formula & space group & theory & result \\
\hline
Nb-Co-Pt compound Nb$_{10}$Co$_{2}$Pt$_{3}$ & #31 & r2SCAN & unit cell volume 492.6 Å³; number of atoms in the cell 30; volume per atom 16.42 Å³ \\
Pb2Cd2Se2TeS & P4/mmm & PET-MAD-S 1.6 (machine-learned potential) & unit cell volume (8 atoms) 217.1 Å³ \\
Li2HfZrCo2Si2 & P-4m2 & r2SCAN & conventional cell volume 103.7 Å³; number of atoms in the cell 8 \\
sodium barium phosphide NaBaP & #189 & r²SCAN+rVV10 & unit-cell volume (Z = 3) 252.5 Å³; volume per atom 28.05 Å³ \\